crystal, theory, interfacial energy [J m-2]
interface between IrSi and 4H-SiC (0001), r²SCAN, 1.56
interface between PtSn₄ and ZnTe (110), r²SCAN, 0.57
interface between HfGe and Si (001), r²SCAN, 0.878
interface between VNi₃ and H-terminated diamond (110), r²SCAN, 1.83
interface between Lu₃Si₅ and BP (001), r²SCAN, 0.536
"interface between Zr₂Si and Si (111), with interfacial B", r²SCAN, 0.76
interface between TaC and 4H-SiC (000-1), r²SCAN, 1.85
"interface between Y₃Si₅ and Si (110), with interfacial Ca", r²SCAN, 0.44
interface between Ni₄B₃ and diamond (001), r²SCAN, 3.82
Ni2Ga3 on Ge(111), r²SCAN, 0.67
PdZn on Cd2SeTe(001), r²SCAN, 1.00
interface between YAs and ZnSe (001), r²SCAN, -0.62
interface between WSi₂ and ZnO (000-1), r²SCAN, -0.58
interface between LaC₂ and SiGe (001), r²SCAN, -0.12
interface between NiSi and CdSe (10-10), r²SCAN, 1.51
interface between Er₅Ga₃ and 6H-SiC (000-1), r²SCAN, 1.20
Sr on 6H-SiC(000-1), r²SCAN, 1.29
ZrNi2Ga on 6H-SiC(000-1), r²SCAN, 1.44
interface between ScPd and GaAs (110), r²SCAN, -0.01
interface between HfAl₃ and ZnSe (001), r²SCAN, 0.72
interface between ScP and AlSb (001), r²SCAN, 0.86
interface between Li and CdSe (10-10), r²SCAN, -3.74
NbGa3 on AlGaN2(10-10), r²SCAN, 1.83
interface between NiAs₂ and 3C-SiC (110), r²SCAN, 2.11
"interface between C₄₉-TiSi₂ and Si (111), with interfacial Er", r²SCAN, 0.90
"Ti5Si3 on Si(001), with segregated Bi", r²SCAN, 1.22
interface between ZrNi₂Si₂ and GaSb (110), r²SCAN, 1.10
interface between Pt and Ga₂AsSb (110), r²SCAN, -1.34
Hf on CdS(000-1), r²SCAN, -1.29
interface between IrGe and β-Ga₂O₃ (-201), r²SCAN, 1.65
interface between RhBi and GaN (0001), r²SCAN, 1.66
"interface between PtSi and Si (111), with interfacial Se", r²SCAN, 0.77